DFT results

1. Sr₈Pd₂Pt (C2/m): DFT (r2SCAN) density of states at the Fermi level 0.49 per eV per atom
2. NiCu₈Zn₃ (Pm): DFT (r2SCAN) density of states at the Fermi level 0.31 per eV per atom
3. HfTa₅C₅ (C2/m): DFT (r2SCAN) density of states at the Fermi level 0.28 per eV per atom
4. Lu₂HfIr₃ (P4/mmm): DFT (r2SCAN) density of states at the Fermi level 0.37 per eV per atom
5. Sr2LaPd2 (P4/mbm): DFT (r2SCAN) density of states at the Fermi level 0.72 per eV per atom
6. La₂CuAg₂ (Amm2): DFT (r2SCAN) density of states at the Fermi level 0.64 per eV per atom
7. Cs₂NaNiCl₆ (P-3m1): r2SCAN+U+rVV10 density of states at the Fermi level 0.30 per eV per atom
8. CrTeSe₄ (P2/m): r2SCAN+rVV10 density of states at the Fermi level 0.27 per eV per atom
9. MgZr₂Nb (P4/mmm): DFT (r2SCAN) density of states at the Fermi level 0.98 per eV per atom
10. YHf (P-6m2): DFT (r2SCAN) density of states at the Fermi level 1.33 per eV per atom
11. NbRuRhGe (I-4m2): DFT (r2SCAN) density of states at the Fermi level 0.28 per eV per atom
12. Cu₂AuAsS₄ (I-42m): DFT (r2SCAN) density of states at the Fermi level 0.006 per eV per atom
13. UPu₅P₆ (C2/m): DFT (r2SCAN) density of states at the Fermi level 0.56 per eV per atom
14. Y2ScPd2 (P4/mbm): DFT (r2SCAN) density of states at the Fermi level 0.75 per eV per atom
15. Y₂MgCBi (P4/mmm): DFT (r2SCAN) density of states at the Fermi level 0.34 per eV per atom
16. Fe₄BiSb₁₂ (Im-3): DFT (r2SCAN) density of states at the Fermi level 0.29 per eV per atom
17. CaBi₂RuO₈ (P2/m): DFT (r2SCAN) density of states at the Fermi level 0.031 per eV per atom
18. Sr2Ru2Ge2C (C2/m): DFT (r2SCAN) density of states at the Fermi level 0.31 per eV per atom
19. GdLuHg₂ (P4/mmm): DFT (r2SCAN) density of states at the Fermi level 0.75 per eV per atom
20. Th₂In (I4/mcm): DFT (r2SCAN) density of states at the Fermi level 0.81 per eV per atom
21. Na₃PaPu₂Te₆ (C2/m): r2SCAN+rVV10 density of states at the Fermi level 0.74 per eV per atom
22. Sc₄SiSeS₂ (P2/m): DFT (r2SCAN) density of states at the Fermi level 0.36 per eV per atom
23. SrPd₂In₃ (C2/m): DFT (r2SCAN) density of states at the Fermi level 0.41 per eV per atom
24. IrPdZnGa (P4mm): DFT (r2SCAN) density of states at the Fermi level 0.24 per eV per atom
25. Ba₂PtCu (P2₁/m): DFT (r2SCAN) density of states at the Fermi level 0.58 per eV per atom
26. Ti₂VMo (Fm-3m): DFT (r2SCAN) density of states at the Fermi level 0.96 per eV per atom
27. TlBa5I4 (I4/m): r2SCAN+rVV10 density of states at the Fermi level 0.33 per eV per atom
28. Nb3V2Ru (Cmmm): DFT (r2SCAN) density of states at the Fermi level 0.87 per eV per atom
29. CuPd2F11 (Ibam): r2SCAN+rVV10 density of states at the Fermi level 0.72 per eV per atom
30. Ca₂PdAl₇ (P-4m2): DFT (r2SCAN) density of states at the Fermi level 0.31 per eV per atom
31. La8Ge5Si (I-4): DFT (r2SCAN) density of states at the Fermi level 0.020 per eV per atom
32. Zr₂MnGe₂ (P4/mbm): DFT (r2SCAN) density of states at the Fermi level 0.62 per eV per atom